Simulation summary

[r²SCAN] O2RbYb (R-3m, #166): average Bader charge of Rb = 0.81 e, average Bader charge of Yb = 2.08 e, average Bader charge of O = -1.44 e